When CaSr2Bi2 (space group P-3m1) is calculated with PET-OMAD-S (machine-learned potential), the formation enthalpy is -0.9 eV atom⁻¹.
We ran r2SCAN on potassium molybdenum arsenide (K₂MoAs₂) (space group #148) (spin polarization neglected) and found that its formation enthalpy is -0.3 eV atom⁻¹.
When the La-Mg-Zn compound LaMg₂Zn₄ (space group #129) is calculated with r2SCAN, the formation enthalpy is -0.3 eV atom⁻¹.
When Cu₄Br₃Cl (space group #215) (ion: Cu, by: vacancy) is calculated with the learned potential PET-MAD (on structures that it relaxed and DFT didn't), the activation energy for Cu vacancy hopping (machine-learned force field) is 0.07 eV and the activation energy for copper migration in all three dimensions by the vacancy mechanism, from a machine-learned interatomic potential is 0.07 eV.
We ran r²SCAN+U on cesium nickel fluoride (Cs₂NiF₅) (space group #123) and found that its atomic volume is 21 Å3/atom.
When a two-dimensional crystal of indium sulfide (InS) (space group #194) (2L) is calculated with PBE+D3(BJ), the cleavage energy E_cl is 0.3 J m⁻².
We ran HSE06, with the vacuum from r²SCAN+rVV10 on a (011̄2) slab of Sc₄O₄SeS (space group #164) and found that its surface ionization potential from the HSE06 hybrid functional is 5.12 eV and its surface HSE06 electron affinity is 3.01 eV.
We ran PBEsol on Ta (space group Im-3m) (+3% biaxial strain in the (001) plane) and found that its phonon-induced electrical resistivity parallel to the basal plane at 300 K is 16.14 μΩ cm, its phonon resistivity ρ_ph parallel to c at T = 300 K is 13.83 μΩ cm, its electron-phonon interaction constant lambda is 1.062 and its average distance an electron travels between collisions at 300 K is 3.201 nm. In the lab, unstrained Ta (Im-3m) shows a resistivity of 12.4 μΩ cm (bulk), a resistivity of 13.5 μΩ cm (bulk) and an electron–phonon coupling constant of 0.73 (tunnelling).
When rock-salt CaSe (space group Fm-3m) is calculated with PET-OMAD-S (machine-learned potential), the modulus of rigidity (Hill average) is 32.33 GPa, the Young's modulus E in the Hill approximation is 79.14 GPa, the c11 is 111.3 GPa, the c12 is 16.00 GPa, the c44 is 24.83 GPa and the highest zone-center phonon frequency of the computed cell is 191.8 1/cm.
We ran r²SCAN+rVV10 on calcium magnesium antimonide (CaMg₅Sb₄) (space group #164) and found that its formation enthalpy is -0.7 eV atom⁻¹.
When CuV2S4 (space group Fd-3m) is calculated with r2SCAN, the volumetric mass density is 4.07 g/cm^3, the energy relative to competing phases is 20 meV/atom, the crystal binding energy relative to isolated atoms is 4.58 eV atom⁻¹ and the density of states at the Fermi level is 0.53 per eV per atom. Experimentally, it has a density of 4.12 g/cm³ (spinel, X-ray density).
When hexagonal InGaO₃ (space group #194) (uniaxial [0001] strain of +1.6%, laterally clamped) is calculated with PET-OMat-S (machine-learned potential), the lowest Γ-point phonon frequency excluding acoustic modes (imaginary reported as negative) is 79.44 1/cm.
We ran r2SCAN on the Ir-Ag-Cu compound IrAgCu₂ (space group #119) and found that its ρ_0λ along c is 27.46 10⁻¹⁶ Ω m².
We ran r2SCAN on Na3Al3(BO3)4 (space group I-43d) and found that its atomic volume is 14 Å3/atom.
When sodium barium oxide (NaBa₂O) (space group #67) is calculated with r²SCAN+rVV10, the atomic volume is 44 Å3/atom.
We ran r²SCAN+rVV10 on Bi₃O₂SI₃ (space group #99) (remark: or more) and found that its effective hole mass m_h* along the direction of largest mass is 50 mₑ.